DFT results

1. CoAu2SnIn [P3m1], no spin: DFT-LDA (remark: doubtful: it includes the strain energy of another functional's geometry) E − E(FM start) -10.64 meV per Co atom